First-principles data

Crystal	Space group	Theory	Remark	Enthalpy of formation [eV per atom]	observed
RuSi2	Immm	PBEsol	-	-0.41	RuSi2 (phase not stated): formation enthalpy = -16 kcal/mol (298 K)
Al6B2N2AsP5	P1	HSE06	doubtful: it includes the strain energy of another functional's geometry	-0.48	-
Sr2ZnF6	Cmce	r2SCAN	-	-3.66	-
InSnBi	P-43m	PET-OMat-S (machine-learned potential)	-	0.14	-
K2NaNbSe4	I-42m	r2SCAN+rVV10	-	-1.25	-
MnFeCoNi	I-4m2	SevenNet-l3i5 (machine-learned potential)	-	-0.05	-
Na5CuF8	Cmmm	r2SCAN	-	-2.62	-
CeRu2Al10	Cmcm	r2SCAN	-	-0.56	-
C10H13ClN6O3	P-1	r2SCAN+rVV10	-	-0.27	-
double perovskite strontium yttrium tantalate	-	r2SCAN	-	-3.47	-
Ba4As2O	P21/m	r2SCAN+rVV10	-	-1.74	-
wakefieldite-(Nd) (neodymium orthovanadate)	-	BLYP	-	-3.17	-